{"compound": "A15 Cr3Ga", "space_group": "Pm-3n", "method": "DFT (r2SCAN)", "unit cell volume (8 atoms) [Å³]": 115.1}
{"compound": "WN", "space_group": "No. 186", "method": "DFT (r2SCAN)", "unit cell volume (16 atoms) [Å³]": 163.3}
{"compound": "CdSiP₂ chalcopyrite", "method": "DFT (r2SCAN)", "unit cell volume [Å³]": 339.0, "number of formula units Z": 4}
{"compound": "BaBi2Se4", "space_group": "R-3m", "method": "r2SCAN+rVV10", "unit cell volume (hexagonal axes, 21 atoms) [Å³]": 648.9}